| Compound | Symmetry | Method | Result |
|---|---|---|---|
| scandium monogermanide | P21/m, no. 11 | DFT-HSE06 | unit cell volume 76.07 Å³; number of atoms in the cell 4; volume per atom 19.02 Å³ |
| Zn2SbI | P-6m2, no. 187 | PET-OMAD-S (machine-learned potential) | unit cell volume (Z = 1) 97.86 Å³ |
| Zr10V3Ge | P63/mmc, no. 194 | DFT-PBE | volume of the conventional unit cell 583.8 Å³; number of formula units Z 2 |
| carlinite (dithallium sulfide) | - | PBE+D3 | unit cell volume (hexagonal axes) 2377 Å³; number of atoms in the cell 81 |
| wolframite-type magnesium molybdate | - | r2SCAN+D4 | unit cell volume 129.5 Å³; number of formula units Z 2 |
| TlCuO | I41/acd | r2SCAN+U | volume of the conventional unit cell (48 atoms) 889.4 Å³ |
| InAu2Al | P4/mmm | PET-OMat-S (machine-learned potential) | cell volume V (4 atoms) 76.82 Å³ |
| Ga2Al2BP5 | R3m, no. 160 | DFT-r2SCAN | unit cell volume (hexagonal axes) 561.3 Å³; number of formula units Z 3; volume per atom 18.71 Å³ |
| In2TiS5 | C2/m, no. 12 | r2SCAN+rVV10 | unit cell volume 712.3 Å³; number of formula units Z 4; volume per atom 22.26 Å³ |
| LaCo4Si2B2 | P-4, no. 81 | DFT-PBE | cell volume (18 atoms) 232.4 Å³ |
| GaB5N4P2 | Amm2, no. 38 | rev-vdW-DF2 | unit cell volume (Z = 2) 292.0 Å³; volume per atom 12.17 Å³ |
| Pd5AuBi4 | I4, no. 79 | DFT-r2SCAN | unit-cell volume 418.6 Å³; number of atoms in the cell 20 |
| TiV2Sn | Fm-3m | DFT-r2SCAN | unit cell volume 266.9 Å³; number of atoms in the cell 16 |
| C8H12O4 | P-1, no. 2 | BEEF-vdW | unit cell volume (Z = 1) 214.6 Å³ |
| WMo2Al8 | C2/m, no. 12 | MACE-MPA-0 (machine-learned potential) | unit-cell volume (Z = 2) 323.7 Å³; volume per atom 14.72 Å³ |
| RbLuZnF6 | Imma, no. 74 | PBE0 | volume of the conventional unit cell (36 atoms) 666.4 Å³ |
| MgPb2SnSe4 | C2/m, no. 12 | PET-OMat-S (machine-learned potential) | unit-cell volume 435.4 Å³; number of formula units Z 2 |
| ZnHg3Te4 | Pmn21, no. 31 | DFT-PBEsol | unit cell volume 524.7 Å³; number of formula units Z 2 |
| thorium oxide selenide | P4/nmm, no. 129 | DFT-PBEsol | unit cell volume 111.8 Å³; number of formula units Z 2 |
| Ca2YNpO6 | R3 | DFT-r2SCAN | cell volume (hexagonal axes) 437.4 Å³; number of formula units Z 3 |
| Mg2LaTaO6 | C2/m, no. 12 | MACE-MPA-0+D3(BJ) (machine-learned potential) | unit cell volume 271.0 Å³; number of formula units Z 2 |
| MgPd2Zn | P4/mmm, no. 123 | DFT-PBEsol | unit cell volume 58.42 Å³; number of formula units Z 1 |
| GeSi5 | Imm2, no. 44 | GFN1-xTB (tight binding) | unit cell volume 268.5 Å³; number of formula units Z 2 |
| AlMo5O9 | P-3, no. 147 | r2SCAN+U | cell volume 342.0 Å³; number of atoms in the cell 30 |